Computed values

Q: What does r²SCAN + SOC give for LiSbS$_{2}$ in C2/c (remark: The undoped crystal's own electrons and holes change the coefficient by 10 μV/K or more up to 10¹⁸ per cm³ at 600 K and up to 10¹⁹ at 900 K, and the second set's often at heavier doping and lower temperature too. Those values hang on the gap, and on giving electrons and holes the same relaxation time. r2SCAN usually makes a gap too narrow. HSE06 gives these bands a gap of 0.92 eV)?
A: The intrinsic conductivity normalised by the relaxation time τ at 300 K is 2.9e-05 ×10¹⁸ per Ω m s, the intrinsic conductivity normalised by the relaxation time τ at 600 K is 0.024 ×10¹⁸ per Ω m s and the intrinsic conductivity normalised by the relaxation time τ at 900 K is 0.28 ×10¹⁸ per Ω m s.